Within r2SCAN meta-GGA, Y₂CO (R-3m, #166) is found to have a D_calc of 5.57 g/cm^3, a signed distance to the hull of all other phases (positive above) of 8 meV atom⁻¹ and a cohesive energy of 6.62 eV atom⁻¹. K₄AuBO₃ (P-6m2, #187) was studied in r2SCAN+rVV10, where its D_calc equals 3.69 g/cm^3, its signed distance to the hull of all other phases (positive above) equals 135 meV atom⁻¹ and its cohesive energy equals 4.08 eV atom⁻¹. Within r2SCAN+rVV10, LiTlTe (P4/nmm) is found to have a D_calc of 6.66 g/cm^3, a signed distance to the hull of all other phases (positive above) of 29 meV atom⁻¹ and a cohesive energy of 2.89 eV atom⁻¹. Within DFT (PBE), Sr₂RuH₆ (Fm-3m, #225) is found to have a D_calc of 4.23 g/cm^3, a signed distance to the hull of all other phases (positive above) of -226 meV atom⁻¹ and a cohesive energy of 3.21 eV atom⁻¹. In experiments on it, the density is 4.25 g/cm³ (fluorite-type metal lattice). Within r2SCAN+rVV10, Cs₂SrI₄ (I4/mmm, #139) is found to have a D_calc of 4.60 g/cm^3, a signed distance to the hull of all other phases (positive above) of 116 meV atom⁻¹ and a cohesive energy of 3.09 eV atom⁻¹. BaAuIn₂ (Cmcm, #63) was studied in r2SCAN meta-GGA, where its D_calc equals 8.16 g/cm^3, its signed distance to the hull of all other phases (positive above) equals 28 meV atom⁻¹, its cohesive energy equals 3.20 eV atom⁻¹ and its density of states at the Fermi level equals 0.46 per eV per atom. LaGdAl₂O₆ (R32, #155) was studied in r2SCAN meta-GGA, where its D_calc equals 6.97 g/cm^3, its signed distance to the hull of all other phases (positive above) equals 16 meV atom⁻¹ and its cohesive energy equals 6.80 eV atom⁻¹. Within r2SCAN+rVV10, Lu2GeTe4 (Fd-3m) is found to have a D_calc of 6.50 g/cm^3, a signed distance to the hull of all other phases (positive above) of 101 meV atom⁻¹ and a cohesive energy of 4.35 eV atom⁻¹.